crystal, space group, theory, result
K4Y3BiSe8 (potassium yttrium bismuth selenide), "R-3m, #166", r2SCAN+rVV10, unit cell volume (hexagonal axes) 1388 Å³; number of formula units Z 3
KVOF3, C2/m, r2SCAN+U, unit cell volume (48 atoms) 710.4 Å³
WNi2Ag, P4/mmm, DFT-r2SCAN, volume of the conventional unit cell 53.67 Å³; number of formula units Z 1
Mg5Cu3Sb5 (magnesium copper antimonide), "I-4m2, #119", DFT-r2SCAN, unit cell volume (26 atoms) 567.6 Å³